Calculated properties

Formula & Symmetry & System & Theory & ¹²¹Sb isomer shift [mm/s] \\
\hline
Hf₁₆Ta₄TlC₁₆Sb₈ & P3̄m1 & element: Sb & r2SCAN+rVV10, calibrated & -2.25 \\